DFT results

[r2SCAN-L] ScCu4Cd (F-43m): volume = 15 Å³ per atom
[r2SCAN+rVV10 with HSE06 band edges] Ge2S3 (Pnma), S vacancy, Wyckoff position 4c at (0.27, 0.25, 0.71), growth conditions giving the defect its lowest formation energy (remark: further charges may be stable): formation energy with Fermi level in mid gap = 0.97 eV